Computed values

Within r2SCAN, Zn<sub>4</sub>Pt<sub>4</sub>Ca<sub>3</sub> [No. 71] is found to have an unscreened free-carrier plasma energy ħω_p of 4.25 eV, a lowest principal unscreened plasma frequency of 3.76 eV, an energy of the lowest plasmon mode of 6.78 eV, a quasi-static Q<sub>LSPR</sub> (−ε<sub>1</sub>/ε<sub>2</sub>) at 633 nm of 0.35, a total solar absorptance of an opaque surface of 40 % and a T<sub>vis</sub> of a 10 nm film of 29 %.